First-principles data

crystal & symmetry & method & result \\
\hline
Rb2CaCeO4 & P2/m & r²SCAN & cell volume V 141.4 Å³; number of formula units Z 1 \\
LiGaO2 & I-42d & r2SCAN+rVV10 & cell volume (Z = 4) 169.6 Å³ \\
wurtzite beryllium telluride & - & GGA-PBEsol & volume of the conventional unit cell 88.35 Å³; number of formula units Z 2 \\
lead metastannate & R-3, No. 148 & GGA-PBEsol & unit-cell volume (hexagonal axes, 30 atoms) 499.7 Å³ \\
GaAl3P3As & Amm2, No. 38 & GFN1-xTB (tight binding) & unit-cell volume (16 atoms) 347.1 Å³ \\
Mn2F5 & C2/m, No. 12 & r2SCAN+U & unit cell volume 186.6 Å³; number of formula units Z 2; volume per atom 13.33 Å³ \\
Cd2ZnSe3 & I-4m2, No. 119 & Stillinger-Weber (force field) & unit cell volume (Z = 2) 311.2 Å³ \\
CuBiW2O8 & P1, No. 1 & r²SCAN & cell volume (12 atoms) 159.8 Å³ \\
Sb2SSeTe & R3m & PBE+D3(BJ) & cell volume (hexagonal axes, 15 atoms) 402.6 Å³; volume per atom 26.84 Å³ \\
ZrWO5 & Pm & r²SCAN & unit cell volume 95.84 Å³; number of formula units Z 1 \\
SrCd2Sb2 & P-3m1 & LDA & volume of the conventional unit cell (5 atoms) 140.9 Å³; volume per atom 28.19 Å³ \\
huanzalaite (magnesium tungsten oxide) & - & r2SCAN+rVV10 & cell volume V (12 atoms) 129.8 Å³ \\
CuSc2Ti5O14 & P-1, No. 2 & r2SCAN+U & volume of the unit cell (Z = 2) 517.0 Å³; volume per atom 11.75 Å³ \\
MgAgInSe2S & Cm, No. 8 & r²SCAN & unit cell volume 314.1 Å³; number of formula units Z 2 \\
Rh4CuAl5 & P-6m2 & vdW-DF-C09 & cell volume V (Z = 1) 140.0 Å³ \\
Zr3MoN4 & P-6m2, No. 187 & GGA-PBE & cell volume 92.42 Å³; number of formula units Z 1; volume per atom 11.55 Å³ \\
Ti2Co3Pt3 & Pmmm & r²SCAN & volume of the unit cell (8 atoms) 107.3 Å³ \\
ScAgO2 & P63/mmc, No. 194 & PET-OMat-S (machine-learned potential) & unit-cell volume 113.2 Å³; number of formula units Z 2; volume per atom 14.15 Å³ \\
beta-digallium triselenide & - & optB88-vdW & conventional cell volume (20 atoms) 510.2 Å³ \\
HgZnO2 & R-3m, No. 166 & HSE06 & unit cell volume (hexagonal axes) 163.9 Å³; number of formula units Z 3 \\
NaTaS3 & Cmcm, No. 63 & r²SCAN & volume of the unit cell 389.4 Å³; number of atoms in the cell 20 \\
Ba3OsN3 & P63/m, No. 176 & r²SCAN & unit cell volume 325.4 Å³; number of formula units Z 2; volume per atom 23.24 Å³ \\
NdNiSi3 & Cmmm, No. 65 & r²SCAN & cell volume 343.0 Å³; number of formula units Z 4 \\
InBi & P4/nmm & r2SCAN+rVV10 & volume of the conventional unit cell 122.0 Å³; number of atoms in the cell 4 \\
PtPd2Ni & Pmm2, No. 25 & EAM (force field) & volume of the conventional unit cell 55.25 Å³; number of formula units Z 1 \\
cobalt monoboride & Pnma, No. 62 & LDA & cell volume 58.95 Å³; number of formula units Z 4 \\
BaSn2 & P-3m1, No. 164 & HSEsol & volume of the conventional unit cell 103.2 Å³; number of atoms in the cell 3 \\
LaNiSb & P63/mmc & GGA-PBEsol & volume of the unit cell (6 atoms) 137.7 Å³ \\
Y2AsPO8 & I-4m2, No. 119 & LDA & volume of the conventional unit cell 290.0 Å³; number of formula units Z 2 \\
InTiSe2 & P-6m2, No. 187 & r²SCAN & unit-cell volume (Z = 1) 90.36 Å³; volume per atom 22.59 Å³ \\
TiGe3O8 & Cmmm, No. 65 & GGA-PBEsol & volume of the conventional unit cell (Z = 2) 232.5 Å³ \\
ScPt2Ga & Cmcm, No. 63 & GGA-PBEsol & unit cell volume 259.8 Å³; number of atoms in the cell 16 \\